Calculated properties

formula, symmetry, functional, λ at the reflectance dip [nm], reflectance at the dip [%]
TiFeRuIr, No. 216, DFT-r2SCAN, 560, 54
Sr3Mn2RhO9, P-3m1, r2SCAN+U, 420, 13